Simulation summary

Compound & Space group & Case & Theory & Result & measured \\
\hline
YCu₂Sn & #225 & - & PBEsol & lowest optical phonon frequency at Γ (imaginary shown as negative) 114.1 cm-1; average linear thermal expansion coefficient at 300 K 17.01 10⁻⁶/K; overall Grueneisen parameter (T = 300 K) 2.195; heat capacity at constant pressure (300 K) 100.60 J/(mol K); standard entropy at 298.15 K 162.84 J/(mol K) & - \\
MnNi₇As₂ & #139 & - & r2SCAN & energy above the ground-state hull 49 meV atom⁻¹; atomization energy per atom 4.34 eV/atom; DOS at the Fermi level 0.62 per eV per atom; bare linear specific-heat coefficient γb 14.5 mJ/(mol K²); crystal density 8.24 g/cm^3 & - \\
V₂TeSe₃ & #187 & - & r2SCAN+rVV10 & energy above the ground-state hull 126 meV atom⁻¹; atomization energy per atom 4.13 eV/atom; DOS at the Fermi level 0.11 per eV per atom; bare linear specific-heat coefficient γb 1.56 mJ/(mol K²); crystal density 5.90 g/cm^3; SOC-corrected formation energy -0.715 eV/atom & - \\
Mg₃RhAg₂ & - & thin film exposing the (101) face, about 9 Å thick, orientation given in the ordered crystal's axes, with gold in place of the outermost silver & PBEsol+DMFT & Sommerfeld parameter γ 5.916 mJ/(mol K²) & - \\
Ta₃Ru₂ & #166 & - & r2SCAN, harmonic & first phonon band gap edge ratio from r2SCAN (upper/lower, 1 when there is no gap) 1; ZPVE (r²SCAN) 27.1 meV atom⁻¹; vibrational entropy S_vib at 298 K (r2SCAN) 177.5 J/(mol K) & - \\
VPtS₃Te & #156 & lattice fixed to that of SnPtS₃Te & PBEsol+DMFT & Sommerfeld parameter γ 55.830 mJ/(mol K²) & - \\
Ni₂TeSe₃ & #166 & - & PBEsol+DMFT & Sommerfeld parameter γ 9.252 mJ/(mol K²) & - \\
SnV₄O₁₂ & #5 & - & r2SCAN & phonon entropy at 50 K 39 J/(mol K); phonon entropy at 100 K 105 J/(mol K); phonon entropy at 200 K 238 J/(mol K); phonon entropy at 298 K 347 J/(mol K); phonon entropy at 600 K 588 J/(mol K); phonon entropy at 1000 K 789 J/(mol K) & - \\
Co₄Hf₃Ga & #229 & - & PBEsol+DMFT & Sommerfeld parameter γ 34.968 mJ/(mol K²) & - \\
1T-NbS2 & P-3m1 & at 1.5 GPa & PBEsol+DMFT & Sommerfeld parameter γ 4.815 mJ/(mol K²) & NbS2 (phase not stated) at ambient pressure: Sommerfeld coefficient = 10.71 mJ/(mol K²) \\
YPdSi₃ & #107 & - & r2SCAN & energy above the ground-state hull 106 meV atom⁻¹; atomization energy per atom 5.05 eV/atom; DOS at the Fermi level 0.30 per eV per atom; bare linear specific-heat coefficient γb 3.50 mJ/(mol K²); crystal density 5.39 g/cm^3 & - \\
Ta₆CrMn₅ & #65 & - & r2SCAN & energy above the ground-state hull 18 meV atom⁻¹; atomization energy per atom 5.71 eV/atom; DOS at the Fermi level 0.48 per eV per atom; bare linear specific-heat coefficient γb 13.6 mJ/(mol K²); crystal density 13.77 g/cm^3; SOC-corrected formation energy -0.103 eV/atom & - \\
Al3Ga3P4As2 & P3m1 & - & PET-OMAD-S (machine-learned potential) & lowest optical phonon frequency at Γ (imaginary shown as negative) 43.19 cm-1; average linear thermal expansion coefficient at 300 K 2.803 10⁻⁶/K; overall Grueneisen parameter (T = 300 K) 0.371; heat capacity at constant pressure (300 K) 262.1 J/(mol K); standard entropy at 298.15 K 335.5 J/(mol K) & - \\
Ba₃STe₂ & #164 & - & PET-OMAD-S (machine-learned potential) & standard entropy at 298.15 K 283.20 J/(mol K) & - \\
Pd₃AgTe & #11 & - & r2SCAN & energy above the ground-state hull 34 meV atom⁻¹; atomization energy per atom 3.69 eV/atom; DOS at the Fermi level 0.35 per eV per atom; bare linear specific-heat coefficient γb 4.15 mJ/(mol K²); crystal density 10.73 g/cm^3; SOC-corrected formation energy -0.193 eV/atom & - \\
Ca₄Mn₃RuSi₄ & #115 & - & r2SCAN & energy above the ground-state hull 34 meV atom⁻¹; atomization energy per atom 4.12 eV/atom; DOS at the Fermi level 0.27 per eV per atom; bare linear specific-heat coefficient γb 7.6 mJ/(mol K²); crystal density 3.69 g/cm^3 & - \\
ScCu₅ & #191 & - & r2SCAN & energy above the ground-state hull 33 meV atom⁻¹; atomization energy per atom 4.05 eV/atom; DOS at the Fermi level 0.51 per eV per atom; bare linear specific-heat coefficient γb 7.20 mJ/(mol K²); crystal density 7.34 g/cm^3 & - \\
AgTe₅ & #63 & - & a learned potential, harmonic, at constant volume, without any electrons' part, on a structure that the potential relaxed and DFT didn't & harmonic phonon heat capacity at 298 K calculated with a machine-learned potential 147.6 J/(mol K) & - \\
ZrCrN & #129 & - & PBEsol+DMFT & Sommerfeld parameter γ 5.928 mJ/(mol K²) & - \\
VW & #67 & - & PBEsol & lowest optical phonon frequency at Γ (imaginary shown as negative) 105.3 cm-1; average linear thermal expansion coefficient at 300 K 5.646 10⁻⁶/K; overall Grueneisen parameter (T = 300 K) 1.607; heat capacity at constant pressure (300 K) 47.56 J/(mol K); standard entropy at 298.15 K 58.04 J/(mol K) & - \\
CaPO3F·2H2O & P-1 & - & r2SCAN+rVV10 & constant-volume heat capacity (Cv, 50 K) 29 J/(mol K); constant-volume heat capacity (Cv, 100 K) 74 J/(mol K); constant-volume heat capacity (Cv, 200 K) 133 J/(mol K); constant-volume heat capacity (Cv, 298 K) 170 J/(mol K); constant-volume heat capacity (Cv, 600 K) 226 J/(mol K); constant-volume heat capacity (Cv, 1000 K) 253 J/(mol K) & - \\
Y₃ONSe₂ & #12 & - & r2SCAN & constant-volume heat capacity (Cv, 50 K) 38.5 J/(mol K); constant-volume heat capacity (Cv, 100 K) 88.2 J/(mol K); constant-volume heat capacity (Cv, 200 K) 134.4 J/(mol K); constant-volume heat capacity (Cv, 298 K) 152.6 J/(mol K); constant-volume heat capacity (Cv, 600 K) 168.0 J/(mol K); constant-volume heat capacity (Cv, 1000 K) 172.2 J/(mol K) & - \\
CuGe₃P₄ & #31 & - & r2SCAN & energy above the ground-state hull 62 meV atom⁻¹; atomization energy per atom 3.69 eV/atom; DOS at the Fermi level 0.13 per eV per atom; bare linear specific-heat coefficient γb 2.40 mJ/(mol K²); crystal density 4.32 g/cm^3 & - \\
UVN₂ & #62 & - & r2SCAN & energy above the ground-state hull 0.0 meV atom⁻¹; atomization energy per atom 6.41 eV/atom; DOS at the Fermi level 0.36 per eV per atom; bare linear specific-heat coefficient γb 3.40 mJ/(mol K²); crystal density 11.4 g/cm^3; SOC-corrected formation energy -1.516 eV/atom & - \\
L12 TiIr₃ & - & - & PET-OMAD-S (machine-learned potential) & average linear thermal expansion coefficient at 300 K 7.900 10⁻⁶/K; overall Grueneisen parameter (T = 300 K) 2.509; heat capacity at constant pressure (300 K) 96.20 J/(mol K); standard entropy at 298.15 K 132.08 J/(mol K) & - \\
Ti₂CuAl & #123 & - & PBEsol+DMFT & Sommerfeld parameter γ 16.484 mJ/(mol K²) & - \\
rhombohedral Gd₂Co₇ & - & - & r2SCAN & energy above the ground-state hull 2 meV atom⁻¹; atomization energy per atom 4.65 eV/atom; DOS at the Fermi level 0.98 per eV per atom; bare linear specific-heat coefficient γb 20.79 mJ/(mol K²); crystal density 9.23 g/cm^3 & - \\
Mg₈Ir₂In & #8 & - & r2SCAN & energy above the ground-state hull 84 meV atom⁻¹; atomization energy per atom 2.97 eV/atom; DOS at the Fermi level 0.36 per eV per atom; bare linear specific-heat coefficient γb 9.2 mJ/(mol K²); crystal density 5.42 g/cm^3; SOC-corrected formation energy -0.198 eV/atom & - \\
rocksalt calcium monoselenide (CaSe) & - & - & PET-OMAD-S (machine-learned potential) & average linear thermal expansion coefficient at 300 K 15.11 10⁻⁶/K; overall Grueneisen parameter (T = 300 K) 1.402; heat capacity at constant pressure (300 K) 48.54 J/(mol K); standard entropy at 298.15 K 70.66 J/(mol K) & heat capacity = 48.1 J/(mol K) (B1, 298.15 K), standard entropy = 67 J/(mol K) (single crystal, 298 K) \\
Ir₅PdAl₆ & #65 & - & r2SCAN & energy above the ground-state hull 32 meV atom⁻¹; atomization energy per atom 6.09 eV/atom; DOS at the Fermi level 0.29 per eV per atom; bare linear specific-heat coefficient γb 8.3 mJ/(mol K²); crystal density 12.55 g/cm^3; SOC-corrected formation energy -0.962 eV/atom & - \\
In₂GaAs₃ & #119 & - & r2SCAN+rVV10 & constant-volume heat capacity (Cv, 50 K) 50.4 J/(mol K); constant-volume heat capacity (Cv, 100 K) 97.8 J/(mol K); constant-volume heat capacity (Cv, 200 K) 132.0 J/(mol K); constant-volume heat capacity (Cv, 298 K) 141.6 J/(mol K); constant-volume heat capacity (Cv, 600 K) 147.6 J/(mol K); constant-volume heat capacity (Cv, 1000 K) 148.8 J/(mol K) & - \\
NiAuIn4 & P4/mmm & - & PBEsol & average linear thermal expansion coefficient at 300 K 15.28 10⁻⁶/K; overall Grueneisen parameter (T = 300 K) 2.025; heat capacity at constant pressure (300 K) 151.14 J/(mol K); standard entropy at 298.15 K 255.06 J/(mol K) & - \\